Computed values

| formula | symmetry | functional | mean net atomic charge of Sr from Bader analysis [e] | mean net atomic charge of Co from Bader analysis [e] | mean net atomic charge of Sb from Bader analysis [e] | mean net atomic charge of F from Bader analysis [e] |
|---|---|---|---|---|---|---|
| SrCo2SbF8 | #2 | r2SCAN+U | 1.72 | 1.22 | 2.27 | -0.80 |